| Crystal | Symmetry | Case | Method | Remark | Result |
|---|---|---|---|---|---|
| CaFeN₂ | #122 | double counting: following, kelvin: 600 | PBEsol+DMFT at 600 K, paramagnetic | - | paramagnet's gap by DMFT 0.0 eV; mass enhancement by DMFT 2.1; electronic heat capacity coefficient γ by DMFT, per formula unit 15.9 mJ/(mol K²); paramagnet's largest lasting local moment along one axis by DMFT 1.1 μB; largest instantaneous local moment along one axis by DMFT 2.20 μB |
| NaLiS | #129 | - | r2SCAN+rVV10 | - | formation energy -1.41 eV/atom |
| TmWO4Cl | P-1 | - | HSE06 | 4f levels left out | calculated band gap 4.81 eV |
| BaB₃O₅(OH) | #4 | - | HSE06 | - | calculated band gap 6.90 eV |
| TlPb3F9 | R-3 | - | r2SCAN+rVV10 | - | net magnetic moment 0.00 μB/atom |
| LiPdCd₂ | #225 | - | r2SCAN, from the optical spectrum | - | plasma energy of the free electrons 8.04 eV |
| AlBNAs | #160 | uniaxial strain ε = -1% along [0001] | SCAN | - | energy relative to the unstrained cell 1.476 meV/atom; uniaxial stress, positive in tension -3.740 GPa |
| Heusler LuPd₂In | - | - | PBEsol | - | calculated band gap 0.00 eV |